r2SCAN+rVV10 run on Ge2ZnO2Br2 in P-1 finished: cell volume per atom = 18.7 Å3/atom
r2SCAN+rVV10 run on Cs2PbNb6Cl18 in R-3 finished: energy above the convex hull = 0.0 meV per atom, cohesion energy = 4.30 eV/atom, theoretical density = 4.11 g/cm^3, heat of formation with spin-orbit effects included = -1.739 eV/atom
r2SCAN+rVV10 run on ordered Mg0.75Cd0.25Cl2 in R-3m finished: hole effective mass m_h* in the (001) plane = 2.3 m_0, hole effective mass along [001] = 2.9 m_0
r2SCAN run on KLiBeF4 in P63 (remark: signs depend on the cell's orientation) finished: electronic EO coefficient r33^el = -0.21 pm/V, electronic EO coefficient r41^el = 0.00 pm/V, electronic EO coefficient r13^el = 0.12 pm/V, electronic EO coefficient r51^el = 0.12 pm/V
r2SCAN+rVV10 with HSE06 band edges run on rhombohedral Ga7Te10 (01-12)/cubic ZnTe (110) finished: valence band discontinuity ΔE_v (positive if higher in Ga7Te10) = 0.242 eV, conduction band discontinuity ΔE_c (positive if higher in Ga7Te10) = -0.305 eV
r2SCAN+rVV10 run on PdFe2Cu2Ni2 in P-1 finished: density of electronic states g(E) within roughly 0.4 eV on either side of the Fermi level = 0.642 states/eV per atom, degree of spin polarisation around E_F = -56.16 %, largest local spin magnetic moment μ_spin = 3.163 μ_B
r2SCAN+rVV10 run on Rb2CdCl2F2 in I4/mmm, at 300 K finished: median phonon mean free path for heat conduction = 16 nm, thermal-conductivity-weighted median phonon group velocity = 2.0 km/s, median lifetime of heat-carrying phonons = 6.8 ps
r2SCAN+rVV10 run on Ir (001) in contact with Mo2C (111) finished: equilibrium interfacial distance d_0 = 1.59 Å
r2SCAN run on rhombohedral B4C, (0001) facet, terminated by 3 B over C finished: surface energy = 3.58 J m-2
HSE06 run on Ge13Si3 in R3m, Bi substituting for Ge (site 9 of 13), 1 in 39 finished: theoretical largest energy gap near the Fermi level = 0.715 eV, theoretical energy gap between occupied and unoccupied states = 0.000 eV
r2SCAN run on Y5Sn3 in P6_3/mcm, dilute-limit Si incorporation (remark: it replaces Sn) finished: solution energy at the solubility limit = 0.17 eV, relaxation volume ΔV_rel = -10.4 Å³ per solute atom
HSE06 run on Sr3SiO5 in P4/ncc, Sr 3d5/2 core level finished: electron binding energy with the valence band edge E_v taken as zero = 130.09 eV
r2SCAN+rVV10 run on RbAgHfSeS2 in P21/m finished: theoretical smallest direct gap including spin–orbit coupling (SOC) = 1.32 eV
HSE06 with spin–orbit coupling run on CaTa2O6 in C2/m, electron carriers finished: largest ratio of power factor to scattering time at room temperature with a thermopower of at least 100 μV/K in magnitude = 9.3 ×10¹⁰ W/(m K² s)
r2SCAN run on CaZnOS in Cmc21 finished: calcium electric field gradient (V_zz) = -3.48 ×10²¹ V/m², Ca quadrupolar asymmetry parameter η_Q = 0.71, Ca quadrupolar coupling constant C_Q (absolute value) = 3.44 MHz, highest-frequency Ca NQR line = 0.698 MHz, zinc electric field gradient (V_zz) = -5.81 ×10²¹ V/m², Zn quadrupolar asymmetry parameter η_Q = 0.48
r2SCAN+D3(BJ) run on TiSSe in Cm finished: theoretical density = 4.255 g/cm^3, average nearest-neighbor distance = 2.466 Å, unit cell dimension a = 12.47 Å, unit-cell parameter b = 3.404 Å, lattice parameter c = 5.887 Å, lattice parameter β (conventional cell) = 97.23 degrees